Al4CoGdSi2 (P4/mmm) was studied in r2SCAN, where its net moment equals 0.0 μB per atom. Mn on Mg's site in MgSiP2 (Pna21) (in the growth that favours it most) was studied in r2SCAN with HSE06 band edges (remark: further charges may be stable), where its formation energy with Fermi level at valence band top (charge -1) equals 2.49 eV and its formation energy with Fermi level at valence band top (charge -2) equals 5.50 eV. A (111) film of WMo (about 7 Å thick, with Nb for the outermost W) was studied in PBEsol, where its density of states within about 0.2 eV of the Fermi level equals 0.800 states/eV per atom. Within r2SCAN, Ba3In2 (C2/c) is found to have a unscreened plasma energy of free electrons of 1.53 eV, a least unscreened plasma energy over polarisations of 1.35 eV, a lowest plasmon of 8.77 eV, a plasmonic quality −ε1/ε2 at 633 nm of 0.03, a sunlight absorbed by an opaque piece of 50 % and a daylight through a 10 nm film of 40 %. Within HSE12, AgC2Li (P-6m2) (+3% equibiaxial strain in (0001), other strain components zero) is found to have a theoretical band gap of 3.0 eV. Be4CsP3 (P4/mmm) was studied in r2SCAN, where its theoretical band gap equals 1.2 eV. Within HSE06+D3, zirconium tetrachloride (ZrCl4) (I-42m) (P = 8 GPa) is found to have a theoretical smallest direct gap of 5.163 eV. AlVO4 (F-43m) (+2% biaxial strain in the (001) plane) was studied in HSE06 (remark: without LO-TO splitting), where its top optical phonon equals 1065 cm⁻¹. Within r2SCAN, AlRuSc2 (P4/mmm) (remark: metallic, and in good metals electrons carry most of the heat) is found to have a bulk over shear modulus of 1.72, a longitudinal sound speed of 6.19 km/s, a transverse sound speed of 3.54 km/s, a mean sound speed of 3.93 km/s, a Debye temperature of 448 K and a minimum lattice thermal conductivity of 1.1 W/(m K). Within r2SCAN, F5HgZn (C2/c) is found to have a unscreened plasma energy of free electrons of 2.08 eV, a least unscreened plasma energy over polarisations of 1.03 eV, a lowest plasmon of 2.86 eV, a width of clear window above plasmon of 2.64 eV, a sunlight absorbed by an opaque piece of 69 % and a daylight through a 10 nm film of 85 %. Within r2SCAN, BaGeO6Te (P312) (at 600 kelvin) is found to have a lattice thermal conductivity of 4.0 W/(m K), an isotopically pure lattice thermal conductivity of 4.1 W/(m K), a lattice thermal conductivity in 100 nm grains of 3.3 W/(m K), a lattice thermal diffusivity of 1.6 mm²/s, an isochoric heat capacity of 2.58 MJ/(m³ K) and a heat capacity weighted anharmonic linewidth percent of frequency of 2.5. Within optB88-vdW, orthorhombic palladium monogermanide is found to have an energy of formation of -0.4 eV per atom. Nb2Ni3Ge (P63/mmc) was studied in r2SCAN, where its bulk modulus equals 214 GPa. Within r2SCAN with spin–orbit coupling, 3R-molybdenum diselenide (R3m) (remark: The undoped crystal's own electrons and holes change the coefficient by 10 μV/K or more up to 10¹⁸ per cm³ at 900 K, and the second set's often at heavier doping and lower temperature too. Those values hang on the gap, and on giving electrons and holes the same relaxation time. r2SCAN usually makes a gap too narrow. HSE06 gives these bands a gap of 1.37 eV) is found to have a undoped conductivity over relaxation time (a, 600 K) of 0.00055 ×10¹⁸ per Ω m s, a undoped conductivity over relaxation time (a, 900 K) of 0.027 ×10¹⁸ per Ω m s, a undoped conductivity over relaxation time (c, 600 K) of 0.00050 ×10¹⁸ per Ω m s and a undoped conductivity over relaxation time (c, 900 K) of 0.023 ×10¹⁸ per Ω m s. An O vacancy defect in ordered Ba0.25Sr0.75O (Cmmm) (4h position, fractional coordinates 0.26, 0, 0.5, optimal growth conditions for forming this defect) was studied in r2SCAN with HSE06 band edges (remark: further charges may be stable), where its formation energy with Fermi level at valence band top (charge +2) equals -4.97 eV, its formation energy with Fermi level at valence band top (charge +1) equals -2.54 eV and its formation energy with Fermi level at valence band top (charge 0) equals 1.46 eV. Within r2SCAN, FeMnRu2 (Pmm2) is found to have a volume of 13 Å³ per atom. Br3ClCs2Cu (Immm) was studied in HSE06, where its theoretical least direct gap equals 1.31 eV. CaCu2O3 (Pmmn) was studied in r2SCAN, where its mean field temperature equals 432 K and its Curie Weiss temperature equals -309 K. Ge2MnNi3(100) surface (P21/m) (slab: large) was studied in RPBE, where its adsorption energy of H by RPBE equals 0.30 eV, its adsorption energy of Cl by RPBE equals -0.41 eV and its adsorption energy of H less that of Cl by RPBE equals 0.72 eV. Within r2SCAN, ordered Pd2Te0.5S0.5 (P-3m1) ((2,2) superlattice) is found to have a volume of 18 Å³ per atom. Mobile electrons in BiO4Pd2 (P-1) was studied in HSE06 with spin–orbit coupling, where its Seebeck coefficient at 300 K (doping 1e+18 per cm³) equals -614 μV/K, its Seebeck coefficient at 300 K (doping 1e+19 per cm³) equals -417 μV/K, its Seebeck coefficient at 300 K (doping 1e+20 per cm³) equals -224 μV/K and its Seebeck coefficient at 300 K (doping 1e+21 per cm³) equals -76 μV/K. Ca2RuPtN (P4/mmm) was studied in r2SCAN, where its states at Fermi level with spin-orbit coupling equals 0.40 per eV per atom and its cohesive energy with spin-orbit coupling equals 4.68 eV/atom. Within r2SCAN+rVV10 shifted to the HSE06 gap, AsCd2Cs2P (P4mm) is found to have a theoretical onset above band gap of 0.63 eV, an onset of direct absorption at 10 per μm of 2.60 eV, a direct absorption at 589 nm of 6.5 per μm and an efficiency of an ideal solar cell 0.5 μm thick by direct absorption of 16.8 %. Within r2SCAN, CoNi (C2) is found to have an elastic constant (C44) of 79.1 GPa, an elastic constant (C55) of 76.2 GPa, an elastic constant (C66) of 79.5 GPa, an elastic constant (C15) of 4.1 GPa, an elastic constant (C25) of 0.5 GPa and an elastic constant (C35) of 3.1 GPa.